Within r2SCAN, h-TiAl2 is found to have an E_hull of 0.0 meV per atom, a cohesive energy of 4.42 eV/atom, a D(EF) of 0.36 per eV per atom, a Sommerfeld constant without mass enhancement of 2.58 mJ/(mol K²) and a crystal density of 3.59 g/cm^3. When TiAl2 (I41/amd) is measured, the density is 3.512 g/cm³ (X-ray density).
Mg2Rh5Si2As in P4/mbm was studied in r2SCAN, where its E_hull equals 82 meV per atom, its cohesive energy equals 4.99 eV/atom, its D(EF) equals 0.21 per eV per atom, its Sommerfeld constant without mass enhancement equals 4.9 mJ/(mol K²) and its crystal density equals 7.85 g/cm^3.
Within r2SCAN, Mg8RhAg2 in Immm is found to have an E_hull of 36 meV per atom, a cohesive energy of 2.45 eV/atom, a D(EF) of 0.30 per eV per atom, a Sommerfeld constant without mass enhancement of 7.7 mJ/(mol K²) and a crystal density of 4.04 g/cm^3.
ThNpS2 in R-3m was studied in r2SCAN, where its E_hull equals 0.0 meV per atom, its cohesive energy equals 6.11 eV/atom, its D(EF) equals 0.61 per eV per atom, its Sommerfeld constant without mass enhancement equals 5.80 mJ/(mol K²), its crystal density equals 9.70 g/cm^3 and its formation energy with SOC equals -2.011 eV/atom.
SrZnGa3 in I-4m2 was studied in r2SCAN, where its E_hull equals 0.0 meV per atom, its cohesive energy equals 2.82 eV/atom, its D(EF) equals 0.24 per eV per atom, its Sommerfeld constant without mass enhancement equals 2.85 mJ/(mol K²) and its crystal density equals 5.90 g/cm^3.
Within r2SCAN, Mg2Co5PtB2 in P4/mbm is found to have an E_hull of 229 meV per atom, a cohesive energy of 4.62 eV/atom, a D(EF) of 0.49 per eV per atom, a Sommerfeld constant without mass enhancement of 11.6 mJ/(mol K²), a crystal density of 8.28 g/cm^3 and a formation energy with SOC of -0.109 eV/atom.
Within r2SCAN, PtCu2Au2 in Cmmm is found to have an E_hull of 16 meV per atom, a cohesive energy of 4.15 eV/atom, a D(EF) of 0.32 per eV per atom, a Sommerfeld constant without mass enhancement of 3.85 mJ/(mol K²), a crystal density of 15.86 g/cm^3 and a formation energy with SOC of -0.090 eV/atom.
Within r2SCAN, ZnGa3As4 in I-42m is found to have an E_hull of 51 meV per atom, a cohesive energy of 3.03 eV/atom, a D(EF) of 0.30 per eV per atom, a Sommerfeld constant without mass enhancement of 5.60 mJ/(mol K²) and a crystal density of 5.28 g/cm^3.